{"compound": "Co₁₀MnNi", "space_group": "#25", "method": "PBEsol", "remark": "doubtful", "unit cell volume [Å³]": 123.5, "number of atoms in the cell": 12}
{"compound": "BaBi₂", "space_group": "#12", "method": "HSE06", "unit cell volume [Å³]": 475.4, "number of atoms in the cell": 12}
{"compound": "AgCuGe₂Sr", "space_group": "#119", "method": "HSE06", "unit-cell volume [Å³]": 203.0, "number of atoms in the cell": 10}
{"compound": "AsCNbTi", "space_group": "#186", "method": "HSE06", "volume of the unit cell (8 atoms) [Å³]": 108.1}